* hexagonal CaLa<sub>2</sub>HfO<sub>6</sub> (space group #187): DFT-PBEsol unit cell volume (Z = 1) 157.5 Å³, volume per atom 15.75 Å³
* zinc-blende beryllium monoxide: AFQMC unit cell volume 55.54 Å³, number of formula units Z 4
* Pt (space group Fm-3m): PET-OMAD-S (machine-learned potential) unit cell volume 59.99 Å³, number of atoms in the cell 4, volume per atom 15.00 Å³
* monoclinic Cu<sub>2</sub>ZrSe<sub>2</sub>S (space group #12): DFT-r2SCAN cell volume 499.7 Å³, number of formula units Z 4
* tetragonal Y<sub>2</sub>ZnMg (space group #123): DFT-r2SCAN volume of the conventional unit cell 100.4 Å³, number of formula units Z 1, volume per atom 25.11 Å³
* TbNiC2 (space group Amm2): SevenNet-0 (machine-learned potential) unit-cell volume 98.62 Å³, number of atoms in the cell 8
* monoclinic Ba<sub>2</sub>AgWO<sub>6</sub> (space group #12): DFT-r2SCAN unit cell volume (Z = 4) 589.2 Å³, volume per atom 14.73 Å³
* monoclinic RhTaMoO<sub>7</sub> (space group #5): r²SCAN+rVV10 unit-cell volume (80 atoms) 900.8 Å³
* cubic SrThF<sub>6</sub> (space group #225): DFT-PBEsol unit cell volume 794.1 Å³, number of atoms in the cell 32, volume per atom 24.81 Å³
* monoclinic ZrO(NO<sub>3</sub>)<sub>2</sub> (zirconium dinitrate oxide) (space group #4): r²SCAN+rVV10 volume of the unit cell 273.8 Å³, number of atoms in the cell 20
* trigonal BaZn<sub>7</sub>O<sub>8</sub> (space group #156): MACE-MPA-0 (machine-learned potential) unit cell volume (Z = 1) 222.1 Å³, volume per atom 13.88 Å³
* BaMgPH (space group P3m1): DFT-r2SCAN volume of the unit cell 85.12 Å³, number of atoms in the cell 4
* rhombohedral ScTi<sub>2</sub>FeO<sub>6</sub> (space group #146): DFT-PBEsol unit-cell volume (hexagonal axes, Z = 3) 314.6 Å³, volume per atom 10.49 Å³
* Ba2SrTi3O9 (space group Pmm2): rigid-ion Morse (force field) (remark: doubtful) unit cell volume 188.6 Å³, number of atoms in the cell 15
* orthorhombic Ca<sub>2</sub>GeTe<sub>3</sub> (space group #71): DFT (LDA) unit cell volume (Z = 2) 347.0 Å³, volume per atom 28.91 Å³
* hexagonal InCuAl<sub>2</sub>O<sub>4</sub> (space group #187): DFT-PBE unit cell volume 89.66 Å³, number of atoms in the cell 8, volume per atom 11.21 Å³
* tetragonal SrCaPBr (space group #123): DFT-PBEsol volume of the unit cell 109.3 Å³, number of atoms in the cell 4, volume per atom 27.32 Å³
* tetragonal Ga<sub>2</sub>SbBi (space group #115): PET-OMAD-S (machine-learned potential) unit cell volume 120.1 Å³, number of formula units Z 1
* BaCu4TiO(PO4)4 (space group P4/nmm): DFT-r2SCAN unit cell volume 663.1 Å³, number of formula units Z 2
* rhombohedral CaLaPTe (space group #160): DFT (LDA) cell volume V (hexagonal axes) 337.2 Å³, number of atoms in the cell 12
* cubic Ga<sub>4</sub>N (space group #221): DFT (LDA) unit cell volume (5 atoms) 78.22 Å³, volume per atom 15.64 Å³
* orthorhombic Rb<sub>4</sub>Li<sub>2</sub>BiSb (space group #38): BEEF-vdW cell volume V 682.9 Å³, number of atoms in the cell 16
* Y2FeC4 (space group Ibam): r²SCAN+rVV10 unit cell volume (Z = 4) 357.6 Å³, volume per atom 12.77 Å³
* tetragonal RhCu<sub>4</sub>Ag<sub>4</sub> (space group #139): DFT-PBEsol volume of the unit cell 252.1 Å³, number of formula units Z 2
* trigonal ordered Ga<sub>0.75</sub>Al<sub>0.25</sub>As<sub>0.25</sub>Sb<sub>0.75</sub> (space group #156): HSE12s unit cell volume (8 atoms) 219.9 Å³
* tetragonal Na<sub>2</sub>LiTaS<sub>4</sub> (space group #111): DFT-r2SCAN unit cell volume 288.7 Å³, number of atoms in the cell 8
* V5SiSb2 (space group I4/mcm): DFT-r2SCAN cell volume (32 atoms) 503.7 Å³
* rhombohedral ZrSiO<sub>4</sub> (zirconium(IV) silicate) (space group #166): rigid-ion Morse (force field) unit cell volume (hexagonal axes, 18 atoms) 175.5 Å³
* hexagonal Zr<sub>6</sub>Al<sub>2</sub>P (space group #189): DFT-r2SCAN unit cell volume 184.2 Å³, number of atoms in the cell 9
* orthorhombic CrAl<sub>2</sub>Ga<sub>2</sub> (space group #69): SCAN unit cell volume 352.8 Å³, number of formula units Z 4
* Ba2NiWO6 (space group Fm-3m): DFT-r2SCAN volume of the unit cell (Z = 4) 527.1 Å³
* monoclinic La<sub>5</sub>Rh<sub>2</sub>Ga<sub>5</sub> (space group #12): DFT-r2SCAN unit-cell volume 595.4 Å³, number of atoms in the cell 24, volume per atom 24.81 Å³